According to DFT-r2SCAN, H$_6$OsTh in R$\bar{3}$m, #166 has an electron density of states mass of 3.9 m_e, an effective density of conduction states at 300 K of 1.9e+20 per cm³, a distance to the next conduction band of 0.92 eV, a hole mass of 2.6 m_e, a hole density of states mass of 12 m_e and an effective density of valence states at 300 K of 1e+21 per cm³.
At the HSE06 + spin-orbit coupling level, electrons in HfRu$_2$Si in Fm$\bar{3}$m, #225 shows a Seebeck coefficient at 900 K (doping 1e+18 per cm³) of 74 μV/K, a Seebeck coefficient at 900 K (doping 1e+19 per cm³) of -535 μV/K, a Seebeck coefficient at 900 K (doping 1e+20 per cm³) of -398 μV/K and a Seebeck coefficient at 900 K (doping 1e+21 per cm³) of -202 μV/K.
At the r2SCAN+rVV10 level, C19H16N4O in Cc shows an electron density of states mass of 9.3 m_e, an effective density of conduction states at 300 K of 7.1e+20 per cm³, a distance to the next conduction band of 0.00 eV, a hole mass of 7.8 m_e, a hole density of states mass of 7.2 m_e and an effective density of valence states at 300 K of 4.9e+20 per cm³.
At the r2SCAN+rVV10 level, rock-salt BaS in Fm-3m (at 300 K) shows a frequency below which heat is carried in 100 nm grains (50%) of 66 cm-1 and a frequency below which heat is carried in 100 nm grains (90%) of 115 cm-1.